Computed values

r²SCAN gives Sn-119 Mossbauer data on Sn2Ti5N3 (space group R-3m) a Sn IS vs. CaSnO3 or SnO2 of 1.97 mm/s, a nuclear quadrupole splitting of Sn of 2.22 mm/s, an EFG Vzz (Sn) of -26.8 ×10²¹ V/m² and a (Vxx − Vyy)/Vzz at the Sn site of 0.00.
r²SCAN predicts that Sn-119 Mossbauer data on SnZnY (space group P63/mmc) has a Sn IS vs. CaSnO3 or SnO2 of 1.69 mm/s, a nuclear quadrupole splitting of Sn of 0.36 mm/s, an EFG Vzz (Sn) of -4.40 ×10²¹ V/m² and a (Vxx − Vyy)/Vzz at the Sn site of 0.00.
r2SCAN+rVV10 gives Sn-119 Mossbauer data on SnMg2Rb3Br9 (space group P-3m1) a Sn IS vs. CaSnO3 or SnO2 of 4.24 mm/s, a nuclear quadrupole splitting of Sn of 0.04 mm/s, an EFG Vzz (Sn) of -0.45 ×10²¹ V/m² and a (Vxx − Vyy)/Vzz at the Sn site of 0.00.
r²SCAN gives Sn-119 Mossbauer data on Sn2IrNiSr (space group I-4m2) a Sn IS vs. CaSnO3 or SnO2 of 1.73 mm/s, a nuclear quadrupole splitting of Sn of 0.98 mm/s, an EFG Vzz (Sn) of -10.7 ×10²¹ V/m² and a (Vxx − Vyy)/Vzz at the Sn site of 0.81.
r²SCAN gives the 119Sn Mössbauer spectrum of PtZnSn (space group Pnma) a Sn IS vs. CaSnO3 or SnO2 of 1.74 mm/s, a nuclear quadrupole splitting of Sn of 0.36 mm/s, an EFG Vzz (Sn) of -4.22 ×10²¹ V/m² and a (Vxx − Vyy)/Vzz at the Sn site of 0.33.
r²SCAN predicts that Sn-119 Mossbauer data on MoSnF6 (space group P-1) has a Sn IS vs. CaSnO3 or SnO2 of 4.61 mm/s, a nuclear quadrupole splitting of Sn of 0.49 mm/s, an EFG Vzz (Sn) of -5.84 ×10²¹ V/m² and a (Vxx − Vyy)/Vzz at the Sn site of 0.16.
r2SCAN+rVV10 predicts that Sn-119 Mossbauer data on SnIn2SrCl6 (space group R3) has a Sn IS vs. CaSnO3 or SnO2 of 4.11 mm/s, a nuclear quadrupole splitting of Sn of 0.34 mm/s, an EFG Vzz (Sn) of -4.05 ×10²¹ V/m² and a (Vxx − Vyy)/Vzz at the Sn site of 0.00.
r²SCAN predicts that the 119Sn Mössbauer spectrum of Rh2SnGe (space group Pmmn) has a Sn IS vs. CaSnO3 or SnO2 of 1.78 mm/s, a nuclear quadrupole splitting of Sn of 0.94 mm/s, an EFG Vzz (Sn) of -9.94 ×10²¹ V/m² and a (Vxx − Vyy)/Vzz at the Sn site of 0.97.
r²SCAN predicts that Sn-119 Mossbauer data on Sn2ScLa2 (space group P4/mbm) has a Sn IS vs. CaSnO3 or SnO2 of 1.86 mm/s, a nuclear quadrupole splitting of Sn of -1.29 mm/s, an EFG Vzz (Sn) of 15.4 ×10²¹ V/m² and a (Vxx − Vyy)/Vzz at the Sn site of 0.28.
r²SCAN gives Sn-119 Mossbauer data on SnPd2U2 (space group P4/mbm) a Sn IS vs. CaSnO3 or SnO2 of 1.89 mm/s and a (Vxx − Vyy)/Vzz at the Sn site of 0.00.
r²SCAN predicts that Sn-119 Mossbauer data on SnNi6Sc12 (space group Im-3) has a Sn IS vs. CaSnO3 or SnO2 of 1.60 mm/s and a nuclear quadrupole splitting of Sn of 0.00 mm/s.
r²SCAN predicts that Sn-119 Mossbauer data on SnInLi2 (space group Pmmn) has a Sn IS vs. CaSnO3 or SnO2 of 2.17 mm/s, a nuclear quadrupole splitting of Sn of -0.41 mm/s, an EFG Vzz (Sn) of 4.46 ×10²¹ V/m² and a (Vxx − Vyy)/Vzz at the Sn site of 0.79.
r²SCAN predicts that Sn-119 Mossbauer data on SnRh3 (space group P63/mmc) has a Sn IS vs. CaSnO3 or SnO2 of 1.31 mm/s, a nuclear quadrupole splitting of Sn of 0.12 mm/s, an EFG Vzz (Sn) of -1.42 ×10²¹ V/m² and a (Vxx − Vyy)/Vzz at the Sn site of 0.00.
r²SCAN predicts that Sn-119 Mossbauer data on SnNpLi2Br8 (space group P-1) has a Sn IS vs. CaSnO3 or SnO2 of 4.19 mm/s, a nuclear quadrupole splitting of Sn of 0.70 mm/s, an EFG Vzz (Sn) of -7.66 ×10²¹ V/m² and a (Vxx − Vyy)/Vzz at the Sn site of 0.79.